{"compound": "CaSi6Y2", "space_group": "P6/mmm", "method": "r²SCAN", "lightness (L*)": 86, "colour parameter a*": 1, "b*": 5, "CIELAB chroma C*": 5}
{"compound": "NbW2Mo5", "space_group": "I4/mmm", "system": "neutral Mo-on-W antisite, 32-atom cell, from the pure elements", "method": "rev-vdW-DF2", "remark": "doubtful: it includes the strain energy of another functional's geometry", "defect formation energy [eV]": 0.01}
{"compound": "As2BaCa", "space_group": "P-62m", "system": "electron carriers", "method": "HSE06+SOC", "Seebeck coefficient at 300 K and a carrier concentration of 1e+18 cm⁻³ [uV/K]": -490, "Seebeck coefficient at 300 K and a carrier concentration of 1e+19 cm⁻³ [uV/K]": -301, "Seebeck coefficient at 300 K and a carrier concentration of 1e+20 cm⁻³ [uV/K]": -152, "Seebeck coefficient at 300 K and a carrier concentration of 1e+21 cm⁻³ [uV/K]": -14}
{"compound": "Ga3La2MgRh4", "space_group": "P-4m2", "method": "r²SCAN", "volume-normalised absorption cross-section of a small spherical particle in water over 400–700 nm [μm²/μm³]": 15, "volume-normalised absorption cross-section of a small spherical particle in water over 700–1350 nm [μm²/μm³]": 5.2}
{"compound": "C4NTi4W", "space_group": "R-3m", "method": "r²SCAN", "average volume per atom [Å3/atom]": 10.0}
{"compound": "BaAg4In2", "space_group": "I4/mcm", "method": "r²SCAN", "remark": "metallic, and in good metals electrons carry most of the heat", "B/G ratio": 3.21, "P-wave velocity V_P [km/s]": 3.33, "transverse sound velocity [km/s]": 1.56, "average speed of sound [km/s]": 1.76, "T_Debye [K]": 182, "minimum lattice thermal conductivity κ_min [W/mK]": 0.44}
{"compound": "MgPt7Sb2", "space_group": "I4/mmm", "method": "r²SCAN", "ε_2 at 0.5 eV excluding the intraband (Drude) term": 47, "ε_2 at 0.75 eV excluding the intraband (Drude) term": 43, "ε_2 at 1 eV excluding the intraband (Drude) term": 41, "ε_2 at 1.25 eV excluding the intraband (Drude) term": 26, "ε_2 at 1.5 eV excluding the intraband (Drude) term": 27, "ε_2 at 2 eV excluding the intraband (Drude) term": 25}
{"compound": "In6Ir6Sr", "space_group": "Immm", "method": "r²SCAN", "ε_2 at 0.5 eV excluding the intraband (Drude) term": 63, "ε_2 at 0.75 eV excluding the intraband (Drude) term": 50, "ε_2 at 1 eV excluding the intraband (Drude) term": 37, "ε_2 at 1.25 eV excluding the intraband (Drude) term": 25, "ε_2 at 1.5 eV excluding the intraband (Drude) term": 22, "ε_2 at 2 eV excluding the intraband (Drude) term": 17}
{"compound": "CrN3Sr2", "space_group": "P-1", "system": "v_Cr, optimal growth conditions for forming the defect", "method": "r2SCAN with HSE06 band edges", "energy of defect formation with the Fermi level at the gap centre [eV]": 3.59}
{"compound": "AuGeLu", "space_group": "P6_3mc", "system": "+2% uniaxial strain parallel to [1-100]", "method": "PBEsol", "mean strain normal to the load axis [%]": -0.703}
{"compound": "HfS3", "space_group": "P2_1/m", "system": "p-type carriers", "method": "HSE06+SOC", "Seebeck coefficient at 600 K and a carrier concentration of 1e+18 cm⁻³ [uV/K]": 689, "Seebeck coefficient at 600 K and a carrier concentration of 1e+19 cm⁻³ [uV/K]": 491, "Seebeck coefficient at 600 K and a carrier concentration of 1e+20 cm⁻³ [uV/K]": 295, "Seebeck coefficient at 600 K and a carrier concentration of 1e+21 cm⁻³ [uV/K]": 119}
{"compound": "wolframite NiO4W", "system": "u: 7.1, double counting: following, bands: r2scan, kelvin: 600", "method": "r2SCAN+DMFT at 600 K with U = 7.1 eV", "DMFT magnetic-ion character of the band-edge states (lesser of the two edge values, 0 if there is no gap or a broad band defines it) [%]": 19}
{"compound": "Si(100)–Ir2Si interface, with interfacial W", "method": "r²SCAN", "interfacial energy [J m⁻²]": 0.08}
{"compound": "Al22Mg7O40", "space_group": "Cm", "method": "r²SCAN", "elastic stiffness C46 [GPa]": -47.0}
{"compound": "Mo6Ti", "space_group": "R-3m", "method": "r²SCAN", "n(Ti 3d) per atom summed over filled states": 2.8, "centroid of the occupied Ti 3d PDOS (E_F = 0) [eV]": -1.80, "n(Mo 4d) per atom summed over filled states": 5.2, "centroid of the occupied Mo 4d PDOS (E_F = 0) [eV]": -2.59}
{"compound": "CuEuOSe", "space_group": "P4/nmm", "method": "r²SCAN", "modulus of rigidity [GPa]": 31.1, "Young's modulus [GPa]": 79.5, "transverse contraction ratio": 0.28, "crystallographic density D_x [g/cc]": 7.34, "bulk modulus under hydrostatic loading [GPa]": 57.3, "universal anisotropy index A^U": 0.74}
{"compound": "C10H24BrN2NaO5", "space_group": "C2", "method": "r2SCAN+rVV10", "calculated band gap [eV]": 5.52}
{"compound": "MgO6PbTe", "space_group": "P-31c", "method": "r²SCAN", "calculated band gap [eV]": 0.70}
{"compound": "AuCu6Ni2", "space_group": "R-3m", "method": "r²SCAN", "Ni 3d PDOS at E_F (states/eV/Ni atom)": 0.83, "Cu 3d PDOS at E_F (states/eV/Cu atom)": 0.11, "Au 5d PDOS at E_F (states/eV/Au atom)": 0.076}
{"compound": "Ca2SbF", "space_group": "Pmmn", "method": "PET-MAD-S 1.6 (machine-learned potential)", "lowest ω_opt(Γ) (< 0 if imaginary) [cm⁻¹]": 53.95, "Tr(κ_L)/3 at 300 K [W/mK]": 2.267, "average lattice thermal conductivity of the isotopically pure crystal at 300 K [W/mK]": 2.277}
{"compound": "Co2Si3TiZr2", "space_group": "Cmc2_1", "system": "+2% biaxial strain parallel to (001)", "method": "BEEF-vdW", "electronic DOS in a window of about ±0.4 eV centered on the Fermi energy [states/eV per atom]": 0.817}
{"compound": "B1 MgO", "system": "Zr_Mg, optimal growth conditions for forming the defect", "method": "r2SCAN with HSE06 band edges", "energy of formation for net charge +2 with the electron chemical potential at the VBM [eV]": -6.89, "energy of formation for net charge +1 with the electron chemical potential at the VBM [eV]": -1.94, "energy of formation for net charge 0 with the electron chemical potential at the VBM [eV]": 3.95, "energy of formation for net charge -1 with the electron chemical potential at the VBM [eV]": 10.70}
{"compound": "Ta4GeC3", "space_group": "P63/mmc", "method": "r2SCAN+rVV10", "crystallographic density D_x [g/cc]": 13.79, "signed distance to the hull of all other phases (positive above) [meV per atom]": 22, "cohesive energy (E_coh) [eV per atom]": 8.20, "density of states at the Fermi energy [per eV per atom]": 0.41}
{"compound": "Cu2In", "space_group": "Fd-3m", "measured": "Cu2In (η, P63/mmc): formation enthalpy -24 kJ/mol", "method": "r²SCAN", "enthalpy of formation [eV per atom]": -0.04}